Simulation summary

When amorphous Si50S50 (at.%) is calculated with r2SCAN+rVV10 (remark: a learned potential made the glass; this method failed its lab check; its conductivities tend to be low), the κ_AF(300 K) is 0.333 W/m·K and the coefficient of thermal diffusivity at 300 K is 0.249 mm²/s.

We ran r2SCAN on La2Pd3AgSn4 [P-4m2, #115] and found that its elastic constant C11 is 142 GPa, its elastic constant C12 is 55.2 GPa, its elastic constant C13 is 84.2 GPa, its elastic constant C33 is 128 GPa, its elastic constant C44 is 28.5 GPa and its elastic constant C66 is 28.3 GPa.